Calculated properties

crystal; space group; system; observed; functional; result
δ-tungsten mononitride; -; -; -; PBE; "average DOS within approximately ±0.2 eV of the Fermi level 0.496 states/eV per atom; mean carrier speed at the Fermi energy 7.272 10⁵ m/s"
HgF2·2H2O; C2/m; -; -; the Bethe-Salpeter equation (on r²SCAN's bands); "first bright exciton's total oscillator strength 0.33 per nm³; E(S1) − E(T1) 853.6 meV; S1 exciton binding energy (BSE) 1.072 eV; first bright exciton energy above S1 683 meV"
Tl3TaS4; P-43m; -; Tl3TaS4 (I-43m): band gap 2.6 eV; HSEsol; theoretical band gap 4.13 eV
Hf2Pd; I4/mmm; +1% biaxial strain in the (001) plane; -; r2SCAN; "basal-plane ρλ 11.99 10⁻¹⁶ Ω m²; out-of-plane (c-axis) ρλ product 13.07 10⁻¹⁶ Ω m²; strain energy 2.288 meV per atom; ⟨σ∥⟩ (tension positive) 1.904 GPa"